Crystal; Space group; System; Theory; Remark; Result
Cu3ZnFe4O12; Im-3; -; r²SCAN+U; -; B_0 204 GPa
PtP2O6; Pmna; -; GW (G₀W₀@r²SCAN); -; "computed minimum direct energy gap 5.71 eV; quasiparticle weight at the valence band maximum 0.80; quasiparticle renormalization factor Z at the CBM 0.81; computed band gap in the presence of spin-orbit coupling 5.39 eV; computed lowest direct bandgap including spin-orbit interaction 5.46 eV"
Rb3KZn2Pb2; Pm; -; r²SCAN shifted to the HSE06 gap with spin–orbit coupling; -; "computed offset of the absorption onset above the band gap 0.32 eV; direct-transition absorption onset at α = 10 × 10⁴ cm⁻¹ 1.28 eV; α_dir(589 nm) 64 per μm; maximum theoretical PV efficiency for a 0.5-micrometer-thick absorber (direct absorption only) 11.4 %"
La3Pd3Ag3Al5Ga; P1; middle one of the dopant pairs; DFT-PBEsol; -; "DOS within ~0.4 eV of E_F 0.655 states/eV per atom; pair interaction energy (negative = attractive) -0.013 eV"
YScSe3; Cmcm; -; DFT-r2SCAN; -; "electron effective mass along a 0.40 m₀; electron m* (∥ c) 0.79 m₀; electron mass parallel to the b-axis 0.90 m₀"
Al2O3-HfO2-ZrO2-SiO2 glass (23.4 mol% HfO2, 23.4 mol% ZrO2 and 7.3 mol% SiO2, balance Al2O3); -; -; DFT-r2SCAN; a learned potential made the glass; static relative permittivity 12.068
SrMgAl3Si; P3m1; -; DFT-PBEsol; -; formation enthalpy -0.18 eV per atom
Hf3SbS8; R-3m; -; r²SCAN+rVV10; -; "magnitude of C_Q(Sb) 46.1 MHz; position of the highest-frequency peak in the antimony NQR spectrum 13.8 MHz"
Rh5Pt4; I4/mmm; -; DFT-r2SCAN; -; "elongation of the Wulff shape 1.01; equilibrium crystal shape (ECS) flatness 1; fractional area of the dominant set of symmetry-equivalent faces on the Wulff polyhedron 55 %; average surface energy γ_avg of the Wulff particle 2.12 J m⁻²; formation energy of a 5 nm nanoparticle 0.220 eV per atom; Wulff crystal sphericity 0.94"
HfZnPN; R-3m; p-type conduction; r²SCAN with spin–orbit coupling; The undoped crystal's own electrons and holes change the coefficient by 10 μV/K or more up to 10¹⁹ per cm³ at 600 K and up to 10²⁰ at 900 K, and the second set's often at heavier doping and lower temperature too. Those values hang on the gap, and on giving electrons and holes the same relaxation time. r2SCAN usually makes a gap too narrow. HSE06 gives these bands a gap of 0.78 eV; maximum PF/τ at 300 K with a Seebeck coefficient of at least 100 μV/K in magnitude 7.3 ×10¹⁰ W/(m K² s)
Al2TeO6; Pnnm; -; r²SCAN shifted to the HSE06 gap; -; "long-wavelength refractive index 1.81; electronic contribution to the dielectric constant 3.27; refractive index n (λ = 589 nm) 1.83; optical birefringence (λ → ∞) 0.111; optical anisotropy Δn (589 nm) 0.115; V-number 57"
Sc11Nb3O24; P1; hydrogen interstitial defect (H(i)); DFT-HSE06; further charges may be stable; "transition level (+1/-1) above E_v 3.83 eV; transition level (+1/-1) below E_c 0.97 eV"
Ga7BN8; Cm; Ga vacancy, site 4b at 0.34 0.24 0.17, in the growth that favours it most; r²SCAN with HSE06 band edges; further charges may be stable; formation energy for E_F in the middle of the band gap 5.92 eV
ScHfCoSi2; C2/m; -; r²SCAN with spin–orbit coupling; -; μ_orb of Co (spins ∥ b) 0.027 Bohr magnetons
Al2RhSe5; Pmn21; -; r²SCAN+rVV10; -; magnetization M 0.00 Bohr magnetons per atom
Ga3AsTeSe2; Cm; -; r²SCAN+rVV10; -; occupied Se 4p band centre relative to the VBM -2.98 eV
ZrPt2S2Se4; P3m1; +3% [11-20]/[1-100] shear strain; r²SCAN+D3(BJ); -; lowest zone-centre optic mode frequency (negative when imaginary) 23.84 1/cm
Tm3O4Cl; Cmcm; -; DFT-r2SCAN; -; "conduction-band density-of-states effective mass 0.45 m₀; effective density of states in the conduction band at 300 K 7.6e+18 per cm³; energy separation between the two lowest conduction bands 0.77 eV; m_h* 2.0 m₀; hole density-of-states effective mass 2.0 m₀; valence-band effective DOS at 300 K 7.2e+19 per cm³"
Si0.22B0.37N0.25H0.16 glass (2.419 g/cm3); -; -; DFT-r2SCAN; a learned potential made the glass; static relative permittivity 10.526
LaCu2GaAl; I-4m2; -; DFT-r2SCAN; metallic, and in good metals electrons carry most of the heat; "bulk modulus divided by modulus of rigidity 2.26; longitudinal wave velocity 4.70 km s⁻¹; transverse elastic wave velocity v_t 2.48 km s⁻¹; average sound velocity 2.78 km s⁻¹; Debye temperature 313 K; minimum lattice thermal conductivity κ_min 0.77 W m-1 K-1"
C8H10K2N2Zn; C2/c; -; r²SCAN+rVV10; -; "G 5.0 GPa; elastic modulus 13.0 GPa; negative ratio of transverse to axial strain 0.30; volumetric mass density 1.54 g/cc; B 10.4 GPa; A_U 0.75"
P63/mmc AuSn(10-11) on a Fm-3m PbSe(100) substrate; -; -; r²SCAN+rVV10 with HSE06 band edges; this method failed a lab check: a barrier's change between two metals on one substrate; Schottky barrier to the valence band 0.421 eV
Rb2TiCl5F; I4mm; -; r²SCAN+rVV10; -; "mean atoms-in-molecules (AIM) charge on Rb 0.88 e; mean atoms-in-molecules (AIM) charge on Ti 2.20 e; mean atoms-in-molecules (AIM) charge on Cl -0.66 e; mean atoms-in-molecules (AIM) charge on F -0.67 e"
LiScNiPb; F-43m; -; DFT-r2SCAN; -; "stiffness matrix element C44 71.53 GPa; Hill-averaged Poisson ratio 0.235; aggregate compressional wave velocity V_P 4.526 km s⁻¹; aggregate shear-wave velocity V_S 2.663 km s⁻¹; Debye temperature derived from elastic moduli 347.0 K"